## Cu2UO10P2 (C2/m, no. 12)
r²SCAN+U results
volume per atom: 13 Å^3/atom

## Y4AuTe3 (Cmmm)
r²SCAN+rVV10 results
NN Y–Au separation: 2.90 Å
NN Y–Te separation: 3.05 Å

## Rh9Cr2V (P4/mmm, no. 123)
r2SCAN results
remark: metallic, and in good metals electrons carry most of the heat
ratio of bulk to shear moduli (K/G): 1.64
longitudinal sound velocity vL: 6.30 km s⁻¹
shear sound velocity: 3.65 km s⁻¹
mean sound speed: 4.05 km s⁻¹
Debye characteristic temperature: 506 K
amorphous limit of the lattice thermal conductivity: 1.3 W/m·K

## B2 PrCd (110) on a tetragonal Bi2O2Se (103) substrate
r²SCAN+rVV10 results
remark: this method failed a lab check: work of separation
work of separation (WoS): 2.08 J m-2